formula	symmetry	case	functional	remark	result
ZrNb2Al	P4/mmm	-	optB88-vdW	-	DOS near E_F (about ±0.2 eV) 1.013 states/eV per atom
Au2SeS	Cm	holes	r2SCAN+SOC	The undoped crystal's own electrons and holes change the coefficient by 10 μV/K or more up to 10¹⁸ per cm³ at 300 K, up to 10¹⁹ at 600 K and up to 10²⁰ at 900 K, and the second set's often at heavier doping and lower temperature too. Those values, of which some even have their sign reversed, hang on the gap, and on giving electrons and holes the same relaxation time. r2SCAN usually makes a gap too narrow. HSE06 gives these bands a gap of 0.55 eV	maximum S²σ/τ at 300 K 11 ×10¹⁰ W/(m K² s); maximum S²σ/τ at 600 K 29 ×10¹⁰ W/(m K² s); maximum S²σ/τ at 900 K 51 ×10¹⁰ W/(m K² s)
Na2BeO2 (sodium beryllate)	P2_1/c	-	r²SCAN	-	E_f -2.08 eV/atom
rock-salt TiN	Fm-3m	-	r²SCAN	-	DOS near E_F (about ±0.4 eV) 0.405 states/eV per atom
CN6O	Pnma	at p = 2 GPa	rev-vdW-DF2	-	median energy of optical transitions 6.079 eV
KSbB2O6	Cc	-	r²SCAN	-	dimensionless Fröhlich coupling strength for electrons 2.76; polaron binding energy for electrons 171 meV; electron effective mass including polaronic renormalisation 1.1 m_0; α_h 7.78; average energy of the polar longitudinal-optic modes 59 meV
Ga4P2AsSb	P3m1	uniaxially strained by +1% along [1-100]	r²SCAN	-	lowest Γ-point phonon frequency excluding acoustic modes (imaginary reported as negative) 44.27 1/cm
Cu3Nb2O8	P-1	-	r²SCAN	-	square root of the per-axis mean-square displacement (MSD) of Cu at 0 K 0.042 angstrom; square root of the per-axis mean-square displacement (MSD) of Nb at 0 K 0.033 angstrom; square root of the per-axis mean-square displacement (MSD) of O at 0 K 0.056 angstrom
ZrCu4Ga	F-43m	-	r²SCAN	-	modulus of rigidity (G) 20.5 GPa; tensile modulus 58.8 GPa; Poisson ratio (ν) 0.43; ρ_calc 8.36 g/cm3; bulk modulus 146 GPa; universal anisotropy index A^U 62
Zr6PTe2	P-62m	-	r²SCAN	-	imaginary part of the dielectric constant due to interband transitions at 3 eV 14; imaginary part of the dielectric constant due to interband transitions at 5 eV 9.9
MgCdGe2As4	I-4	Ge vacancy, Wyckoff position 2d (0, 0.5, 0.75), growth conditions most favorable for the defect	r2SCAN+rVV10 with HSE06 band edges	further charges may be stable	ΔH_f (E_F = E_VBM + E_g/2) 1.82 eV
Zr2ON2	P1	-	r²SCAN	signs depend on the cell's orientation	electro-optical coefficient r51 -0.15 pm/V; electro-optical coefficient r63 -0.13 pm/V; electro-optical coefficient r41 -0.12 pm/V; electro-optical coefficient r13 -0.08 pm/V; electro-optical coefficient r42 -0.08 pm/V; electro-optical coefficient r61 -0.04 pm/V
BaMgS2O8	P-3m1	-	HSE06+BSE	-	E_B of the lowest-lying direct exciton 1.122 eV; n at 589 nm including e–h interaction 1.653
CrAsS	Pca2_1	-	r²SCAN	-	compression modulus 100 GPa
α-Si3N4	P31c	Rh on Si's site, site 6c at 0.08 0.51 0, in the growth that favours it most	r2SCAN with HSE06 band edges	-	formation energy at the VBM for charge state +1 3.89 eV; formation energy at the VBM for charge state 0 5.70 eV; formation energy at the VBM for charge state -1 8.58 eV; formation energy at the VBM for charge state -2 12.69 eV; formation energy at the VBM for charge state -3 17.82 eV
Sc3B4	Immm	-	PBEsol	-	electrical resistivity at 300 K 29.6 μΩ cm